Task: estimate the r2SCAN result for amorphous Ti30Cu20Ni20Nb15Zr15 (remark: a learned potential made the glass).
Answer: mass density (ρ) 7.02 g cm⁻³

Q: What does r2SCAN+rVV10 give for amorphous Si66Al17B17 oxynitride with 54% N (remark: a learned potential made the glass)?
A: The mass density (ρ) is 2.694 g cm⁻³, the Young's modulus E is 151.658 GPa, the avg. CN of cations is 3.822, the average nearest-neighbor bond length is 1.681 angstrom and the ΔE$_{form}$ is -1.838 eV atom⁻¹.

Task: estimate the r2SCANh result for NdTiNbO$_6$ (neodymium titanium niobium oxide) (P2$_1$/c, No. 14).
Answer: calculated density 5.70 g cm⁻³ and decomposition energy (negative if stable) 10 meV per atom

Q: What does r2SCAN+rVV10 give for a-Ge$_{40}$As$_{13}$S$_{24}$Se$_{23}$ (remark: a learned potential made the glass)?
A: The mass density (ρ) is 4.133 g cm⁻³, the Young's modulus E is 27.696 GPa, the average coordination number Z is 2.896, the average nearest-neighbor bond length is 2.387 angstrom and the ΔE$_{form}$ is -0.130 eV atom⁻¹.

Q: What does PBEsol give for Zr4Rh2N (Fd-3m)?
A: The calculated density is 8.38 g cm⁻³, the decomposition energy (negative if stable) is -3 meV per atom and the N(E$_F$) is 0.92 per eV per atom.

Task: estimate the r2SCAN+rVV10 result for amorphous 54TiO$_2$-22SrO-15ZrO$_2$-9HfO$_2$ (mol%) (remark: a learned potential made the glass).
Answer: mass density (ρ) 4.808 g cm⁻³, Young's modulus E 102.904 GPa, avg. CN of cations 6.167, average nearest-neighbor bond length 2.156 angstrom and ΔE$_{form}$ -3.459 eV atom⁻¹

Task: estimate the r2SCAN+rVV10 result for intermetallic La$_6$RuBi$_2$ (P$\bar{6}$2m, No. 189).
Answer: calculated density 7.84 g cm⁻³

Task: estimate the r2SCAN result for amorphous Co58Hf19Nb17Ge6 (remark: a learned potential made the glass).
Answer: mass density (ρ) 10.420 g cm⁻³, average coordination number Z 12.335, average nearest-neighbor bond length 2.715 angstrom and ΔE$_{form}$ -0.080 eV atom⁻¹

Task: estimate the r2SCAN result for Mg$_2$Be$_2$TiN$_4$ (magnesium beryllium titanium nitride) (R$\bar{3}$m, No. 166).
Answer: calculated density 3.68 g cm⁻³, decomposition energy (negative if stable) 3 meV per atom and cohesion energy 5.24 eV atom⁻¹

Q: What does r2SCAN+rVV10 give for B27 BHf?
A: The calculated density is 12.26 g cm⁻³, the decomposition energy (negative if stable) is 11 meV per atom, the cohesion energy is 7.30 eV atom⁻¹ and the N(E$_F$) is 0.37 per eV per atom.
In experiments on BHf (Pnma), the density is 12.19 g/cm³ (orthorhombic).

Task: estimate the r2SCAN+U result for distorted infinite-layer CaFeO$_2$.
Answer: calculated density 4.15 g cm⁻³ and decomposition energy (negative if stable) 35 meV per atom

Task: estimate the r2SCAN result for ScS (P63/mmc).
Answer: calculated density 3.55 g cm⁻³, decomposition energy (negative if stable) 60 meV per atom, cohesion energy 5.55 eV atom⁻¹ and N(E$_F$) 0.54 per eV per atom
As measured, ScS (Fm-3m) has a density of 3.66 g/cm³ (x-ray).

Q: What does PBEsol give for intermetallic Mo$_5$Pt (Cmmm, No. 65)?
A: The calculated density is 12.21 g cm⁻³, the average nearest-neighbor distance is 2.680 angstrom, the lattice parameter along the a axis is 4.274 angstrom, the b-axis lattice constant is 12.85 angstrom, the unit-cell edge length c is 3.343 angstrom and the avg. 1NN shell distance (Mo site) is 2.871 angstrom.

Task: estimate the r2SCAN+U result for FO$_7$U$_3$ (Amm2, No. 38).
Answer: calculated density 8.16 g cm⁻³ and decomposition energy (negative if stable) -10 meV per atom

Task: estimate the PBEsol result for K$_6$Cd$_3$O (potassium cadmium oxide) (C2/m, No. 12).
Answer: calculated density 2.603 g cm⁻³, average nearest-neighbor distance 2.643 angstrom, b-axis lattice constant 7.754 angstrom, unit-cell edge length c 7.168 angstrom and avg. 1NN shell distance (Cd site) 2.771 angstrom

Q: What does r2SCAN+rVV10 give for ZnAl2SnSb4 (I-4)?
A: The calculated density is 5.00 g cm⁻³, the decomposition energy (negative if stable) is 4 meV per atom and the cohesion energy is 3.13 eV atom⁻¹.

Q: What does r2SCAN give for Ba7Hf4O13 (I4/mmm)?
A: The calculated density is 6.96 g cm⁻³, the decomposition energy (negative if stable) is 29 meV per atom, the cohesion energy is 6.45 eV atom⁻¹ and the N(E$_F$) is 0.06 per eV per atom.

Q: What does r2SCAN+rVV10 give for amorphous 33.1Lu$_2$O$_3$-62.1ZrO$_2$-4.8Ta$_2$O$_5$ (mol%) (remark: a learned potential made the glass)?
A: The mass density (ρ) is 7.38 g cm⁻³.

Q: What does r2SCAN+rVV10 give for Cs4Ta2Ni3Zn2As7 (Pm)?
A: The calculated density is 6.13 g cm⁻³, the decomposition energy (negative if stable) is 32 meV per atom, the cohesion energy is 3.82 eV atom⁻¹ and the N(E$_F$) is 0.23 per eV per atom.

Task: estimate the r2SCAN result for TmCu2Ge2 (I4/mmm).
Answer: calculated density 9.00 g cm⁻³, decomposition energy (negative if stable) -13 meV per atom and N(E$_F$) 0.19 per eV per atom

Q: What does r2SCAN give for CsCu$_3$Ge$_3$Sc$_{12}$Te$_{12}$ (P$\bar{6}$2m, No. 189)?
A: The calculated density is 4.92 g cm⁻³, the decomposition energy (negative if stable) is 23 meV per atom, the cohesion energy is 4.42 eV atom⁻¹ and the N(E$_F$) is 0.36 per eV per atom.

Q: What does r2SCAN+rVV10 give for a-Sb$_{29}$Ge$_{21}$S$_{50}$ (remark: a learned potential made the glass)?
A: The mass density (ρ) is 4.097 g cm⁻³, the Young's modulus E is 24.696 GPa, the average coordination number Z is 2.717, the average nearest-neighbor bond length is 2.456 angstrom and the ΔE$_{form}$ is -0.160 eV atom⁻¹.

Q: What does r2SCAN+rVV10 give for As$_3$SiTh$_4$ (P2/c, No. 13)?
A: The calculated density is 9.04 g cm⁻³, the decomposition energy (negative if stable) is -1 meV per atom, the cohesion energy is 6.30 eV atom⁻¹ and the N(E$_F$) is 0.54 per eV per atom.

Q: What does r2SCAN give for Ge$_4$NbTa$_2$VZr$_4$ (C2/m, No. 12)?
A: The calculated density is 8.836 g cm⁻³, the average nearest-neighbor distance is 2.730 angstrom, the lattice parameter along the a axis is 5.418 angstrom, the b-axis lattice constant is 14.87 angstrom, the unit-cell edge length c is 5.419 angstrom and the lattice angle β of the conventional cell is 91.05 deg.